Simulation summary

According to r2SCAN, harmonic, Ti<sub>2</sub>Ag<sub>5</sub>B<sub>2</sub> (space group P-3m1, #164) (element: Ag) has a ratio of the lowest phonon gap's upper edge to its lower (1 if there is no gap) by r2SCAN of 1.61, a zero-point energy by r2SCAN of 49.9 meV per atom, a vibrational entropy at 298 K by r2SCAN of 278.1 J/(mol K), a mean frequency of Ag's vibrations by r2SCAN of 99 cm⁻¹, a mean force constant of Ag by r2SCAN of 68 N/m and a root-mean-square displacement of Ag along one axis at 0 K by r2SCAN of 0.0422 Å.